Simulation summary

Sb4Se3 (R-3m) by r²SCAN+rVV10 -> Im ε_inter at ħω = 3 eV 24, Im ε_inter at ħω = 5 eV 4.6
Na2PdIn8 (P4/mmm) by DFT (r2SCAN) -> Im ε_inter at ħω = 0.5 eV 123, Im ε_inter at ħω = 0.75 eV 74, Im ε_inter at ħω = 1 eV 53, Im ε_inter at ħω = 1.25 eV 44, Im ε_inter at ħω = 1.5 eV 40, Im ε_inter at ħω = 2 eV 18
HfZr2Zn6 (P6/mmm) by DFT (r2SCAN) -> Im ε_inter at ħω = 3 eV 10, Im ε_inter at ħω = 5 eV 13
Hf2ZnB2 (Cmmm) by DFT (r2SCAN) -> Im ε_inter at ħω = 0.5 eV 20, Im ε_inter at ħω = 0.75 eV 17, Im ε_inter at ħω = 1 eV 16, Im ε_inter at ħω = 1.25 eV 17, Im ε_inter at ħω = 1.5 eV 18, Im ε_inter at ħω = 2 eV 15
YZr3C2S2 (P3m1) by DFT (r2SCAN) -> Im ε_inter at ħω = 3 eV 9.9, Im ε_inter at ħω = 5 eV 7.4
BaRh4Bi12 (Im-3) by r²SCAN+rVV10 -> Im ε_inter at ħω = 3 eV 16, Im ε_inter at ħω = 5 eV 6.4
PdAuGa2 (P21/m) by DFT (r2SCAN) -> Im ε_inter at ħω = 3 eV 11, Im ε_inter at ħω = 5 eV 7.3
VWAl (Cmcm) by DFT (r2SCAN) -> Im ε_inter at ħω = 0.5 eV 63, Im ε_inter at ħω = 0.75 eV 56, Im ε_inter at ħω = 1 eV 37, Im ε_inter at ħω = 1.25 eV 32, Im ε_inter at ħω = 1.5 eV 27, Im ε_inter at ħω = 2 eV 28
Sc8CAs3Se4 (R-3m) by DFT (r2SCAN) -> Im ε_inter at ħω = 0.5 eV 4.8, Im ε_inter at ħω = 0.75 eV 4.7, Im ε_inter at ħω = 1 eV 3.8, Im ε_inter at ħω = 1.25 eV 3.1, Im ε_inter at ħω = 1.5 eV 2.6, Im ε_inter at ħω = 2 eV 7.2
ThMgPd2Ge2 (P-3m1) by DFT (r2SCAN) -> Im ε_inter at ħω = 3 eV 12, Im ε_inter at ħω = 5 eV 10
NiRuAl2 (P4/mmm) by DFT (r2SCAN) -> Im ε_inter at ħω = 3 eV 11, Im ε_inter at ħω = 5 eV 5.8
ScRu2GaC (Cmcm) by DFT (r2SCAN) -> Im ε_inter at ħω = 3 eV 15, Im ε_inter at ħω = 5 eV 9.3
Sr2Al3Ge4 (Cmce) by DFT (r2SCAN) -> Im ε_inter at ħω = 0.5 eV 60, Im ε_inter at ħω = 0.75 eV 41, Im ε_inter at ħω = 1 eV 31, Im ε_inter at ħω = 1.25 eV 22, Im ε_inter at ħω = 1.5 eV 25, Im ε_inter at ħω = 2 eV 31
dihafnium silicide (I4/mcm) by DFT (r2SCAN) -> Im ε_inter at ħω = 0.5 eV 50, Im ε_inter at ħω = 0.75 eV 29, Im ε_inter at ħω = 1 eV 24, Im ε_inter at ħω = 1.25 eV 21, Im ε_inter at ħω = 1.5 eV 22, Im ε_inter at ħω = 2 eV 17
Hf3WAl8 (R3m) by DFT (r2SCAN) -> Im ε_inter at ħω = 3 eV 19, Im ε_inter at ħω = 5 eV 11
AcTl2O (P4/nmm) by r²SCAN+rVV10 -> Im ε_inter at ħω = 0.5 eV 5.8, Im ε_inter at ħω = 0.75 eV 6.4, Im ε_inter at ħω = 1 eV 12, Im ε_inter at ħω = 1.25 eV 18, Im ε_inter at ħω = 1.5 eV 21, Im ε_inter at ħω = 2 eV 17